formula, source, heat capacity [k_B per atom]
I (273 K), experimental, 3.291
"I (mean over 0 to 100 C, 273 to 373 K)", experimental, 3.51
"I (mean over 0-100 °C, 273 to 373 K)", experimental, 3.36
I (293 K), experimental, 3.48